Computed values

Within PET-OMat (a learned potential that was trained on PBE), at its own relaxed structure and not DFT's, NbCo3 [P63mc] is found to have a unit cell volume of 297.1 Å³ and a number of atoms in the cell of 24.
Within PBEsol, RbNa2Au3Bi2 [#166] is found to have a volume of the unit cell (hexagonal axes) of 649.0 Å³, a number of formula units Z of 3 and a volume per atom of 27.04 Å³.
BaNiAs [#187] was studied in r2SCAN+rVV10, where its cell volume (3 atoms) equals 70.65 Å³ and its volume per atom equals 23.55 Å³.
germanium phosphide [#164] was studied in r2SCAN+D3(BJ) (remark: doubtful: it relaxed to a cell whose proportions differ from the given one's by over 8%), where its cell volume equals 85.50 Å³ and its number of atoms in the cell equals 4.